First-principles data

Crystal, Space group, Theory, Remark, Alloy formation enthalpy from the I4/mmm parent compounds HfVSn and ZrVSn [meV/atom]
Hf3ZrV4Sn4, Amm2, AM05, doubtful: it includes the strain energy of another functional's geometry, -0.120